Computed values

Tl9Te7 (space group I4/m), element: Te
functional: r2SCAN, with a core hole
site-averaged tellurium 3d5/2 XPS binding energy calculated with a core hole: 572.12 eV
range of Te 3d5/2 core-level binding energies across sites: 1.42 eV